r2SCAN+U predicts that Nd3FeO6 (Cmc21) (at 300 K) has a lattice contribution to the thermal conductivity of 4.4 W m⁻¹ K⁻¹, a lattice thermal conductivity κ_l in the absence of isotopic disorder of 4.4 W m⁻¹ K⁻¹, a κ_ph with boundary scattering for 100 nm grains of 2.8 W m⁻¹ K⁻¹, a phononic thermal diffusivity of 2.0 mm²/s, a C_V of 2.25 MJ/(m³ K) and a heat-capacity-weighted phonon–phonon linewidth in per cent of frequency of 2.2. r²SCAN predicts that RbPd2O3 (R-3m) (at 600 K) has a cubic anharmonic force as a percentage of the harmonic force at classical thermal displacements of 22, a percent 4-phonon contribution to τ⁻¹ of heat-carrying phonons of 15 and a coherence contribution to lattice thermal conductivity in percent of 10. r²SCAN predicts that P5Sc (P2_1/m) has an elastic tensor component C46 of -2.8 GPa. r2SCAN+rVV10 gives BiBr6CuK (C2) a size of the spin moment per copper atom with spin-orbit interaction included of 0.52 Bohr magnetons. r2SCAN-L gives MoSi2-type PdTi2 (I4/mmm) an electronic DOS in a window of about ±0.4 eV centered on the Fermi energy of 0.759 states/eV per atom. r2SCAN+rVV10 with HSE06 band edges predicts that the MoTe2(0001) (P6_3/mmc)/SrZrO3(100) (Pm-3m) heterojunction has a valence band step from SrZrO3 to MoTe2 of 1.14 eV and a conduction band step from SrZrO3 to MoTe2 of -2.50 eV. r²SCAN gives HfMn2Pt5 (I4/mmm) a formation energy of -0.92 eV atom⁻¹. r²SCAN gives CZr2 (P-3m1) a σ_abs/V for a small spherical nanoparticle in water at λ = 400–700 nm of 15 μm²/μm³ and a σ_abs/V for a small spherical nanoparticle in water at λ = 700–1350 nm of 6.6 μm²/μm³. HSE gives a W(In)-Hf(In) pair in c-In2O3 a total magnetization for charge state q = +3 of 1 Bohr magnetons. GGA-PBEsol gives Ca2PtRh3 (R-3m) an electronic DOS in a window of about ±0.2 eV centered on the Fermi energy of 0.817 states/eV per atom, a shear modulus (VRH average) of 65.89 GPa, an E_Hill of 171.8 GPa, an elastic modulus C11 of 231.4 GPa, an elastic modulus C12 of 110.0 GPa and an elastic modulus C13 of 92.31 GPa. r²SCAN gives ordered PtGe0.5Si0.5 (P2_1/m) a platinum 5d density of states at the Fermi energy per eV per platinum atom of 0.19, a germanium 4s density of states at the Fermi energy per eV per germanium atom of 0.073, a germanium 4p density of states at the Fermi energy per eV per germanium atom of 0.18 and a silicon 3p density of states at the Fermi energy per eV per silicon atom of 0.16. r²SCAN gives CeGa2 (P6/mmm) a shortest Ga–Ga distance of 2.46 Å and a first-neighbor distance r(Ce–Ga) of 3.28 Å.